Compound; Symmetry; Method; Result
zinc-blende BeSe; F4̄3m; r2SCAN; magnetic moment per formula unit 0.00 μB
Li6AgBiO6; R-3m; r2SCAN; net moment 0.00 μB/formula unit